Compound & Space group & Functional & Remark & Magnetic moment [μB/formula unit] \\
\hline
tetragonal Au3 Mn1 Ti4 & No. 123 & LDA & - & 0.00 \\
orthorhombic Hg2 Mg1 Mn2 Te5 & No. 44 & PBEsol+SOC & not the ground state & 9.96 \\